DFT results

1. PdAlTe4 in C2/m, -2.4% biaxial strain in the (001) plane: PET-OMAD-S (machine-learned potential) lowest optical phonon frequency at Γ (imaginary shown as negative) 55.67 cm^-1
2. Ba₂AlVO₆ in Fm3̄m: N12 lowest optical phonon frequency at Γ (imaginary shown as negative) 147.9 cm^-1, ε_∞ (isotropic average) 6.251, long-wavelength index of refraction (isotropic average) 2.500, n_e − n_o 0.000
3. ScCdGaAl in Pmmm: PBEsol lowest optical phonon frequency at Γ (imaginary shown as negative) 105.2 cm^-1
4. HgTe in F-43m, +2.4% biaxial strain in the (001) plane: PET-MAD-S 1.6+D3(BJ) (machine-learned potential) lowest optical phonon frequency at Γ (imaginary shown as negative) 99.91 cm^-1, isotropic average of the lattice thermal conductivity tensor at 300 K 1.829 W/(m K), basal-plane (⊥ c) lattice thermal conductivity at T = 300 K 1.906 W/(m K), lattice thermal conductivity κ_L along c at 300 K 1.677 W/(m K), isotropic average of the lattice thermal conductivity tensor at 300 K in the absence of isotopic disorder 1.837 W/(m K) [experimental value: HgTe (F-43m): thermal conductivity 2 W/(m K) (298 K, undoped); unstrained HgTe (F-43m): thermal conductivity 0.02 W/(cm K); unstrained HgTe (sphalerite, F-43m): thermal conductivity 2 W/(m K) (300 K)]